Zn2As2O7 (space group C2/c) by r2SCAN -> density 4.84 g/cm³, energy above competing phases 0 meV/atom, cohesive energy 4.08 eV/atom
LiAg3F2 (space group P-3m1) by r2SCAN -> density 7.88 g/cm³, energy above competing phases 12 meV/atom, cohesive energy 3.45 eV/atom, states at Fermi level 0.10 per eV per atom
Hf7V9Si8 (space group P4mm) by r2SCAN -> density 8.62 g/cm³, energy above competing phases 27 meV/atom, cohesive energy 5.90 eV/atom, states at Fermi level 0.45 per eV per atom
AgHfPd (space group P4/nmm) by r2SCAN -> density 12.17 g/cm³, mean distance to the nearest neighbour 2.769 Å, lattice constant a 3.354 Å, lattice constant c 9.528 Å, mean distance from the Ag site to its 14 nearest neighbours 3.017 Å
B2 ScZn by r2SCAN -> density 4.960 g/cm³, mean distance to the nearest neighbour 2.884 Å, lattice constant a 3.330 Å, mean distance from the Sc site to its 8 nearest neighbours 2.884 Å [experiment: a = 3.35 Å (CsCl type, 298 K)]
NiZnGa2 (space group P42/mnm) by r2SCAN -> density 7.24 g/cm³, energy above competing phases 56 meV/atom, cohesive energy 3.17 eV/atom, states at Fermi level 0.26 per eV per atom
Co41Al20Fe15B24 metallic glass (at.%) by r2SCAN (remark: a learned potential made the glass) -> density 6.62 g/cm³
CoGa2 (space group Fm-3m) by LDA -> density 7.81 g/cm³, energy above competing phases 122 meV/atom, states at Fermi level 0.66 per eV per atom
amorphous Nb59Ta41 oxide by r2SCAN+rVV10 (remark: a learned potential made the glass) -> density 5.661 g/cm³, Young's modulus 79.130 GPa, mean coordination of the cations 5.560, mean bond length 1.951 Å, formation energy -2.918 eV/atom
InGeAsS (space group R3m) by r2SCAN -> density 4.63 g/cm³, energy above competing phases 42 meV/atom, cohesive energy 3.39 eV/atom
rocksalt lead selenide by r2SCAN+rVV10 -> density 8.21 g/cm³, energy above competing phases -358 meV/atom, cohesive energy 3.57 eV/atom [experiment: density 8.1 g/cm³ (clausthalite, cubic, single crystal), cohesive energy 523 kJ/mol (heats of formation)]
Na2BaO (space group I4/mmm) by r2SCAN -> density 2.83 g/cm³, energy above competing phases 27 meV/atom, cohesive energy 3.11 eV/atom, states at Fermi level 0.24 per eV per atom
beta-silicon nitride (space group P63/m) by r2SCAN -> density 3.20 g/cm³, energy above competing phases -500 meV/atom, cohesive energy 6.02 eV/atom [experiment: density 3.1 g/cm³ (β, ceramic, hot-pressed); Si3N4 (hexagonal): cohesive energy 5.93 eV per atom (atomization energy from thermochemical data at 298 K)]
a-Ge39Te37Se24 (at.%) by r2SCAN+rVV10 (remark: a learned potential made the glass) -> density 5.023 g/cm³, Young's modulus 21.834 GPa, mean coordination 2.760, mean bond length 2.563 Å, formation energy -0.039 eV/atom
Ti2Mn2H (space group P4/mmm) by r2SCAN -> density 5.43 g/cm³, cohesive energy 3.83 eV/atom, states at Fermi level 0.52 per eV per atom
ErTi4N6 (space group Cmcm) by r2SCAN -> density 6.42 g/cm³, energy above competing phases -31 meV/atom, states at Fermi level 0.16 per eV per atom
Fr2MoOBr5 (space group I4mm) by HSE06 -> density 4.683 g/cm³, mean distance to the nearest neighbour 2.681 Å, lattice constant a 7.821 Å, lattice constant c 11.10 Å, mean distance from the Br site to its first shell of neighbours 2.597 Å
LaNb3Ga2B4 (space group C2/c) by r2SCAN -> density 6.73 g/cm³, energy above competing phases 64 meV/atom, cohesive energy 6.13 eV/atom, states at Fermi level 0.36 per eV per atom
LiAg2VO4 (space group I-4) by r2SCAN -> density 5.34 g/cm³, energy above competing phases 10 meV/atom, cohesive energy 4.60 eV/atom
Ir8W7Se36 (space group P3), no spin by r2SCAN+rVV10 -> density 8.75 g/cm³, cohesive energy 4.69 eV/atom
CuGa3O5 (space group P63/mmc) by r2SCAN -> density 6.10 g/cm³, energy above competing phases 66 meV/atom, cohesive energy 4.72 eV/atom
a-Ge28Si20Te52 (at.%) by a learned potential -> density 4.688 g/cm³, number density 30.583 atoms/nm³, mean coordination 2.998
a-Al2O3–B2O3–Y2O3 (56 mol% Al2O3, 22 mol% B2O3, 22 mol% Y2O3) by r2SCAN+rVV10 (remark: a learned potential made the glass) -> density 3.55 g/cm³
a-SiO2–P2O5–Al2O3 (81.7 mol% SiO2, 12.4 mol% P2O5, 5.9 mol% Al2O3) by r2SCAN+rVV10 (remark: a learned potential made the glass) -> density 2.33 g/cm³
MoTc4Si3 (space group I4/mcm) by r2SCAN -> density 8.83 g/cm³, energy above competing phases 20 meV/atom, cohesive energy 6.01 eV/atom, states at Fermi level 0.77 per eV per atom
Rb2PdTe2 (space group Immm) by r2SCAN+rVV10 -> density 5.12 g/cm³
Hf2V3Mo (space group R-3m) by r2SCAN -> density 10.1 g/cm³
Ni3VO5 (space group Pbcm) by r2SCAN+U -> density 5.68 g/cm³, energy above competing phases 23 meV/atom
VRh4CuGa2 (space group P4/mmm) by r2SCAN -> density 10.4 g/cm³
HgCoF6 (space group Fm-3m) by r2SCAN -> density 4.46 g/cm³, cohesive energy 3.01 eV/atom
FeSc2GaO6 (space group Pna21) by r2SCAN+U -> density 4.52 g/cm³
B5N2P2Sb (space group R3m) by r2SCAN -> density 4.174 g/cm³, mean distance to the nearest neighbour 1.777 Å, lattice constant a 3.084 Å, lattice constant c 38.51 Å, mean distance from the B site to its first shell of neighbours 1.831 Å